{"formula": "monoclinic Mg3Au4Zn2", "sg": "C2/m", "xc": "r²SCAN", "elastic constant C11 [GPa]": 105, "elastic constant C12 [GPa]": 102, "elastic constant C13 [GPa]": 59.6, "elastic constant C22 [GPa]": 122, "elastic constant C23 [GPa]": 81.3, "elastic constant C33 [GPa]": 137}
{"formula": "monoclinic Y2CoNi", "sg": "P21/m", "xc": "r²SCAN", "elastic constant C46 [GPa]": -1.8}
{"formula": "AgTe2Se3", "sg": "I4/mmm", "xc": "r2SCAN+rVV10", "remark": "elastically unstable", "elastic constant C11 [GPa]": 83.2, "elastic constant C12 [GPa]": 68.8, "elastic constant C13 [GPa]": 8.0, "elastic constant C33 [GPa]": 66.1, "elastic constant C44 [GPa]": -2.5, "elastic constant C66 [GPa]": 49.4}
{"formula": "monoclinic Ca3Zn2Al4", "sg": "C2/m", "xc": "r²SCAN", "elastic constant C44 [GPa]": 48.4, "elastic constant C55 [GPa]": 36.1, "elastic constant C66 [GPa]": 48.0, "elastic constant C15 [GPa]": -13.4, "elastic constant C25 [GPa]": 0.3, "elastic constant C35 [GPa]": -13.5}
{"formula": "orthorhombic LaRu2RhB2", "sg": "Cmmm", "xc": "r²SCAN", "elastic constant C11 [GPa]": 399, "elastic constant C12 [GPa]": 141, "elastic constant C13 [GPa]": 135, "elastic constant C22 [GPa]": 390, "elastic constant C23 [GPa]": 126, "elastic constant C33 [GPa]": 373}
{"formula": "monoclinic Hf2ON2", "sg": "P21/m", "xc": "r²SCAN", "elastic constant C46 [GPa]": 14.3}
{"formula": "orthorhombic Ca2CuN", "sg": "Cmcm", "xc": "r²SCAN", "elastic constant C11 [GPa]": 109, "elastic constant C12 [GPa]": 28.4, "elastic constant C13 [GPa]": 31.3, "elastic constant C22 [GPa]": 78.9, "elastic constant C23 [GPa]": 36.1, "elastic constant C33 [GPa]": 128}
{"formula": "monoclinic Mn4(C2O4)(PO4)2·2H2O", "sg": "P21/c", "xc": "r2SCAN+U+rVV10", "elastic constant C11 [GPa]": 96.5, "elastic constant C12 [GPa]": 35.7, "elastic constant C13 [GPa]": 54.6, "elastic constant C22 [GPa]": 124, "elastic constant C23 [GPa]": 50.0, "elastic constant C33 [GPa]": 115}
{"formula": "CaSeO3", "sg": "P21", "xc": "r²SCAN", "elastic constant C44 [GPa]": 18.6, "elastic constant C55 [GPa]": 13.9, "elastic constant C66 [GPa]": 14.8, "elastic constant C15 [GPa]": -0.7, "elastic constant C25 [GPa]": 4.8, "elastic constant C35 [GPa]": -10.3}
{"formula": "orthorhombic Ba4BiS2", "sg": "Cmcm", "xc": "r2SCAN+rVV10", "elastic constant C44 [GPa]": 11.4, "elastic constant C55 [GPa]": 20.3, "elastic constant C66 [GPa]": 28.2}
{"formula": "Ca3AgAu6Ge4", "sg": "Imm2", "xc": "r²SCAN", "elastic constant C44 [GPa]": 31.5, "elastic constant C55 [GPa]": 26.8, "elastic constant C66 [GPa]": 14.4}
{"formula": "monoclinic Y2Ag2Se3S", "sg": "Cm", "xc": "r²SCAN", "elastic constant C44 [GPa]": 30.0, "elastic constant C55 [GPa]": 29.0, "elastic constant C66 [GPa]": 24.2, "elastic constant C15 [GPa]": -0.7, "elastic constant C25 [GPa]": -1.2, "elastic constant C35 [GPa]": -0.9}
{"formula": "monoclinic CaMoN3", "sg": "C2/m", "xc": "r²SCAN", "elastic constant C44 [GPa]": 59.0, "elastic constant C55 [GPa]": 55.6, "elastic constant C66 [GPa]": 53.6, "elastic constant C15 [GPa]": -15.9, "elastic constant C25 [GPa]": 3.5, "elastic constant C35 [GPa]": -1.4}
{"formula": "orthorhombic Ti6Ir5Cu", "sg": "Cmmm", "xc": "r²SCAN", "elastic constant C11 [GPa]": 313, "elastic constant C12 [GPa]": 160, "elastic constant C13 [GPa]": 195, "elastic constant C22 [GPa]": 315, "elastic constant C23 [GPa]": 198, "elastic constant C33 [GPa]": 292}
{"formula": "monoclinic Sr4FeMoO8", "sg": "C2/m", "xc": "r2SCAN+U", "elastic constant C11 [GPa]": 215, "elastic constant C12 [GPa]": 88.2, "elastic constant C13 [GPa]": 91.0, "elastic constant C22 [GPa]": 230, "elastic constant C23 [GPa]": 90.0, "elastic constant C33 [GPa]": 214}
{"formula": "cubic AgRh5S8", "sg": "F-43m", "xc": "r²SCAN", "elastic constant C11 [GPa]": 156, "elastic constant C12 [GPa]": 98.0, "elastic constant C44 [GPa]": 27.0}
{"formula": "triclinic MgMnSiO5", "sg": "P-1", "xc": "r2SCAN+U", "elastic constant C45 [GPa]": 6.4, "elastic constant C46 [GPa]": 14.9, "elastic constant C56 [GPa]": 18.7}
{"formula": "tetragonal ZrPt9Ga2", "sg": "P4/mmm", "xc": "r²SCAN", "elastic constant C11 [GPa]": 320, "elastic constant C12 [GPa]": 194, "elastic constant C13 [GPa]": 195, "elastic constant C33 [GPa]": 321, "elastic constant C44 [GPa]": 94.1, "elastic constant C66 [GPa]": 96.1}
{"formula": "monoclinic C7H3AgN2O6", "sg": "P21/c", "xc": "r2SCAN+rVV10", "elastic constant C11 [GPa]": 30.5, "elastic constant C12 [GPa]": 17.5, "elastic constant C13 [GPa]": 35.6, "elastic constant C22 [GPa]": 21.2, "elastic constant C23 [GPa]": 12.9, "elastic constant C33 [GPa]": 88.1}
{"formula": "triclinic C11H8FeN4O7", "sg": "P-1", "xc": "r2SCAN+rVV10", "elastic constant C44 [GPa]": 10.9, "elastic constant C55 [GPa]": 8.6, "elastic constant C66 [GPa]": 4.8, "elastic constant C14 [GPa]": -1.6, "elastic constant C15 [GPa]": 2.3, "elastic constant C16 [GPa]": 0.2}
{"formula": "VNiPd2", "sg": "I4/mmm", "xc": "r²SCAN", "elastic constant C11 [GPa]": 266, "elastic constant C12 [GPa]": 163, "elastic constant C13 [GPa]": 155, "elastic constant C33 [GPa]": 268, "elastic constant C44 [GPa]": 120, "elastic constant C66 [GPa]": 146}
{"formula": "monoclinic KYP4O12", "sg": "C2/c", "xc": "r²SCAN", "elastic constant C11 [GPa]": 95.8, "elastic constant C12 [GPa]": 2.4, "elastic constant C13 [GPa]": 14.7, "elastic constant C22 [GPa]": 65.7, "elastic constant C23 [GPa]": 25.9, "elastic constant C33 [GPa]": 107}
{"formula": "orthorhombic Rb2S5", "sg": "P212121", "xc": "r2SCAN+rVV10", "elastic constant C11 [GPa]": 28.1, "elastic constant C12 [GPa]": 10.0, "elastic constant C13 [GPa]": 9.8, "elastic constant C22 [GPa]": 36.4, "elastic constant C23 [GPa]": 9.1, "elastic constant C33 [GPa]": 26.0}
{"formula": "BiCrTaO6", "sg": "Cmm2", "xc": "r2SCAN+U", "elastic constant C44 [GPa]": 60.8, "elastic constant C55 [GPa]": 99.7, "elastic constant C66 [GPa]": 35.1}
{"formula": "triclinic BaSrSi4O4N4", "sg": "P1", "xc": "r²SCAN", "elastic constant C45 [GPa]": 11.0, "elastic constant C46 [GPa]": 7.6, "elastic constant C56 [GPa]": 18.5}
{"formula": "Sc2Ti4Al3N3", "sg": "C2/c", "xc": "r²SCAN", "elastic constant C11 [GPa]": 311, "elastic constant C12 [GPa]": 68.1, "elastic constant C13 [GPa]": 62.7, "elastic constant C22 [GPa]": 309, "elastic constant C23 [GPa]": 62.2, "elastic constant C33 [GPa]": 292}
{"formula": "AgIrS2", "sg": "R-3m", "xc": "r²SCAN", "elastic constant C11 [GPa]": 164, "elastic constant C12 [GPa]": 63.3, "elastic constant C13 [GPa]": 74.2, "elastic constant C33 [GPa]": 251, "elastic constant C44 [GPa]": 9.9, "elastic constant C14 [GPa]": -1.3}
{"formula": "Ti2V2N3", "sg": "C2/m", "xc": "r²SCAN", "elastic constant C44 [GPa]": 132, "elastic constant C55 [GPa]": 70.7, "elastic constant C66 [GPa]": 196, "elastic constant C15 [GPa]": 46.7}
{"formula": "orthorhombic Sc2NiPdGa4", "sg": "Amm2", "xc": "r²SCAN", "elastic constant C11 [GPa]": 166, "elastic constant C12 [GPa]": 110, "elastic constant C13 [GPa]": 71.7, "elastic constant C22 [GPa]": 203, "elastic constant C23 [GPa]": 68.5, "elastic constant C33 [GPa]": 203}
{"formula": "monoclinic Cs3AsO3S", "sg": "P21/m", "xc": "r2SCAN+rVV10", "elastic constant C46 [GPa]": 0.1}
{"formula": "monoclinic BaTeSe3", "sg": "P21/c", "xc": "r2SCAN+rVV10", "elastic constant C44 [GPa]": 14.8, "elastic constant C55 [GPa]": 19.4, "elastic constant C66 [GPa]": 15.8, "elastic constant C25 [GPa]": 0.2}
{"formula": "FeAuO", "sg": "Cm", "xc": "r²SCAN", "elastic constant C11 [GPa]": 73.0, "elastic constant C12 [GPa]": 31.7, "elastic constant C13 [GPa]": 36.8, "elastic constant C23 [GPa]": 60.7, "elastic constant C33 [GPa]": 119}